Formula  Symmetry  Functional  Result
Gd2O3  P63/mmc  LC-ωPBE  unit cell volume 160.0 Å³; number of atoms in the cell 10
N5 Nb4 U1  P6₃/mmc, #194  DFT-r2SCAN  unit cell volume (Z = 2) 227.6 Å³; volume per atom 11.38 Å³